First-principles data

According to PET-MAD-S 1.6+D3(BJ) (machine-learned potential), a 2D form of Hf3SnSe8 (space group P2/m, #10) (1 monolayer) has a cleavage energy of 0.3 J/m². According to r2SCAN+D3(BJ), a 2D form of ordered In0.875Ga0.125Se (space group R3m, #160) (1 monolayer) has a cleavage energy of 0.3 J/m². At the LDA level, a 2D form of Te2As2S (space group R-3m, #166) (2-layer) shows a cleavage energy of 0.2 J/m². At the rVV10 level, a sheet of TaMo2S6 (space group Cm) (2 layers) shows a cleavage energy of 0.5 J/m². At the PET-OMat-S+D3(BJ) (machine-learned potential) level, a sheet of GeSbTe3 (space group R-3) (2 layers) shows a cleavage energy of 0.4 J/m². At the PET-OMat-S+D3(BJ) (machine-learned potential) level, a 2D form of Sb3AsSe6 (space group P21/m, #11) (1 monolayer) shows a cleavage energy of 0.7 J/m². According to rVV10, a 2D form of IrNiSe4 (space group C2/m, #12) (2-layer) has a cleavage energy of 0.8 J/m². According to rVV10, a 2D form of Ti2PSe2 (space group R-3m, #166) (1 monolayer) has a cleavage energy of 0.5 J/m². According to HSE06+D3, a 2D form of Ca2CdI6 (space group P-31m, #162) (1 monolayer) has a cleavage energy of 0.1 J/m². According to r2SCAN+D3(BJ), a 2D form of ordered Hf0.6Ti0.4Se2 (space group C2/m, #12) (2-layer) has a cleavage energy of 0.4 J/m². At the r2SCAN+D3(BJ) level, a sheet of Zr2NbSe6 (space group C2/m) (2 layers) shows a cleavage energy of 0.4 J/m². At the r2SCAN+D3(BJ) level, a 2D form of InGa2TeSe2 (space group Cm, #8) (2-layer) shows a cleavage energy of 0.3 J/m². According to r2SCAN+D3(BJ), a 2D form of HfTaSe2Te2 (space group P2/m, #10) (2-layer) has a cleavage energy of 0.4 J/m². According to rVV10, a 2D form of antimony trisulfide (space group P21/c, #14) (2-layer) has a cleavage energy of 0.5 J/m². According to r2SCAN+D3(BJ), a sheet of TiCl2 (space group R3m) (1 layer) has a cleavage energy of 0.3 J/m². At the r2SCAN+D3(BJ) level, a 2D form of IrSnS4 (space group C2/m, #12) (1 monolayer) shows a cleavage energy of 0.4 J/m².